Calculations on rhombohedral AlF6Zn [R-3] with r²SCAN yield a real part of the dielectric function at 633 nm of 0.32 and an imaginary part of the relative permittivity at 633 nm of 0.94. Calculations on tetragonal As2CaO8Zr [I-4m2] (at 300 K) with r²SCAN yield an intragrain lattice thermal conductivity along a for a grain size of 100 nm of 5.3 W m-1 K-1, a lattice thermal conductivity along the b axis within a single 100 nm grain of 5.3 W m-1 K-1 and a grain-interior phonon thermal conductivity parallel to c at 100 nm grain size of 8.0 W m-1 K-1. With r²SCAN, we obtain for orthorhombic Au5IrMg6 [Cmmm] a volume per atom of 17.0 Å3/atom. With PET-OMAD-S+D3(BJ) (machine-learned potential), we obtain for orthorhombic NbO5V [Pmn21] an elastic Debye temperature θD of 384.0 K. Calculations on the interface of ZnSe with Zn0.625Cd0.375S0.125Se0.75Te0.125, strained to Zn0.625Cd0.375S0.125Se0.75Te0.125 (001) with HSE06 + spin-orbit coupling yield a conduction band offset ΔEc (positive if lower in ZnSe) of -0.295 eV, a valence band offset ΔEv (positive if lower in Zn0.625Cd0.375S0.125Se0.75Te0.125) of -0.0850 eV, a calculated bandgap of ZnSe of 2.08 eV and a calculated bandgap of Zn0.625Cd0.375S0.125Se0.75Te0.125 of 1.70 eV. With GGA-PBEsol, we obtain for tetragonal NbPt6Zr [P4/mmm] a D_calc of 17.91 g cm⁻³, a signed distance to the hull of all other phases (positive above) of 94 meV/atom and a DOS at EF of 0.72 per eV per atom. Calculations on vanadium substituting for Li in tetragonal H6LiN3Na2 [P42/m] with r2SCAN with HSE06 band edges (remark: further charges may be stable) yield a ZPL for capture of a valence-band hole (initial charge state +1) of 2.65 eV, a relaxation energy for hole capture in charge state +1 of 1.39 eV, an avg. phonon energy (h⁺ capture at q = +1) of 55 meV, a Huang–Rhys factor (lower bound) for hole capture in the +1 charge state of 25.3, a classical activation barrier to radiationless hole capture at a centre of charge +1 of 0.29 eV and an Eem (radiative h⁺ capture, initial charge +1) of 1.27 eV. With HSE, we obtain for O substituting for N (site 2 of 2) in hexagonal InN3Zr4 [P63/mmc] (1 in 18) a substitution energy E_sub of -0.91 eV. With r²SCAN, we obtain for IrZn2Si [P63/mmc] a 450 nm reflectance of 41 %, a 550 nm reflectance of 42 %, a 633 nm reflectance of 41 % and a 650 nm reflectance of 39 %. With r2SCAN+rVV10, we obtain for a MgF2(100)/RbDyO2(0001) junction a work of separation W_sep of 0.147 J m⁻², a shortest interfacial contact distance of 3.04 angstrom and an interface dipole of 1.01 eV. With r2SCAN+rVV10, we obtain for Al4(P2S6)3 [C2] (at 300 K) a cubic force at classical thermal amplitudes (% of harmonic) of 14, a 4ph percentage of the scattering rate of heat-carrying modes of 4 and a percentage of lattice thermal conductivity from wave-like tunnelling of 4. Calculations on antiperovskite PPt3Sr with r²SCAN yield a principal EFG component Vzz at the Sr site of 1.03 ×10²¹ V/m², an EFG asymmetry parameter η at the Sr site of 0.00, a modulus of the strontium nuclear quadrupole coupling e²Qq/h of 7.62 MHz, a highest ν_NQR(Sr) of 1.27 MHz, a principal EFG component Vzz at the P site of -0.81 ×10²¹ V/m² and an EFG asymmetry parameter η at the P site of 0.00. With HSE, we obtain for NbMnRuGe [F-43m] a calculated direct gap Eg^dir of 1.10 eV, a calculated band gap with SOC of 0.31 eV and a calculated minimum direct band gap with spin-orbit coupling of 1.07 eV. Calculations on conduction electrons in trigonal F6InScSn [P3m1] with HSE06 + spin-orbit coupling yield a Seebeck coefficient at 900 K and a carrier concentration of 1e+18 cm⁻³ of -681 μV K⁻¹, a Seebeck coefficient at 900 K and a carrier concentration of 1e+19 cm⁻³ of -484 μV K⁻¹, a Seebeck coefficient at 900 K and a carrier concentration of 1e+20 cm⁻³ of -296 μV K⁻¹ and a Seebeck coefficient at 900 K and a carrier concentration of 1e+21 cm⁻³ of -147 μV K⁻¹. Calculations on delafossite CuLaO2 [R-3m] (-1.2% biaxial strain in the (0001) plane) with HSE yield a minimum optical phonon frequency ω_min at the Γ point (imaginary modes negative) of 117.5 cm^-1. With r2SCAN+rVV10, we obtain for a WSe2(0001)/BP(111)B junction a shortest interfacial contact distance of 3.49 angstrom and an interface dipole of -0.605 eV.